Computed values

| compound | case | functional | remark | q_min (most negative stable charge) [e] |
|---|---|---|---|---|
| beta-Si3N4 | C_N-Mg_Si associate | HSE | C_N–Mg_Si can rearrange into a lower defect; shallow levels aren't counted | -3 |